Simulation summary

According to PBEsol, Fe5Pb (P-3m1) has an elastic modulus C13 of 97.46 GPa, an elastic modulus C33 of 209.5 GPa, an elastic modulus C44 of 63.22 GPa, a maximum spin magnetic moment on a single atom of 2.481 Bohr magnetons, a Poisson's ratio (Voigt–Reuss–Hill average) of 0.333 and a longitudinal sound velocity vl (polycrystalline) of 4.730 km s⁻¹. At the PBEsol level, AlO (P41212) (on the lattice of GaO) shows an elastic modulus C13 of 56.28 GPa, an elastic modulus C33 of 179.8 GPa, an elastic modulus C44 of 46.90 GPa, a Poisson's ratio (Voigt–Reuss–Hill average) of 0.286, a longitudinal sound velocity vl (polycrystalline) of 7.801 km s⁻¹ and a polycrystalline shear wave velocity of 4.268 km s⁻¹. According to PBEsol, Cs2ZrBr5I (I4mm) has an elastic modulus C13 of 7.99 GPa, an elastic modulus C33 of 16.18 GPa, an elastic modulus C44 of 7.45 GPa, a Poisson's ratio (Voigt–Reuss–Hill average) of 0.267, a longitudinal sound velocity vl (polycrystalline) of 2.044 km s⁻¹ and a polycrystalline shear wave velocity of 1.152 km s⁻¹. According to PBEsol, SnGe3Si2N8 (R-3m) has an elastic modulus C13 of 99.13 GPa, an elastic modulus C33 of 529.2 GPa, an elastic modulus C44 of 162.3 GPa, a Poisson's ratio (Voigt–Reuss–Hill average) of 0.209, an estimated Vickers hardness (empirical correlation) of 26.66 GPa and a longitudinal sound velocity vl (polycrystalline) of 8.917 km s⁻¹. According to HSE06, CsZnSb (P-6m2) has an elastic modulus C13 of 6.11 GPa, an elastic modulus C33 of 37.75 GPa, an elastic modulus C44 of 10.45 GPa, a Poisson's ratio (Voigt–Reuss–Hill average) of 0.224, a longitudinal sound velocity vl (polycrystalline) of 3.173 km s⁻¹ and a polycrystalline shear wave velocity of 1.893 km s⁻¹. At the PBEsol level, Ba2BiH (P4/nmm) shows an elastic modulus C13 of 12.51 GPa, an elastic modulus C33 of 76.55 GPa, an elastic modulus C44 of 14.83 GPa, a Poisson's ratio (Voigt–Reuss–Hill average) of 0.230, a longitudinal sound velocity vl (polycrystalline) of 3.030 km s⁻¹ and a polycrystalline shear wave velocity of 1.795 km s⁻¹. According to PBEsol, TiTaNiAl5 (P4/mmm) has an elastic modulus C13 of 76.49 GPa, an elastic modulus C33 of 224.1 GPa, an elastic modulus C44 of 87.13 GPa, a maximum spin magnetic moment on a single atom of 0.375 Bohr magnetons, a Poisson's ratio (Voigt–Reuss–Hill average) of 0.257 and a longitudinal sound velocity vl (polycrystalline) of 6.334 km s⁻¹. According to SOGGA, Y2O2ClBr (P4mm) has an elastic modulus C13 of 38.24 GPa, an elastic modulus C33 of 24.08 GPa, an elastic modulus C44 of 30.58 GPa, a Poisson's ratio (Voigt–Reuss–Hill average) of 0.228, a longitudinal sound velocity vl (polycrystalline) of 4.023 km s⁻¹ and a polycrystalline shear wave velocity of 2.389 km s⁻¹.